Calculations on the (001) facet of tetragonal tin germanide SnGe2 [I41/amd] (H-passivated thin film, t = 4.5 Å) with LDA yield a surface energy γ relative to the bulk crystal and gas-phase H2 of 0.168 J/m2.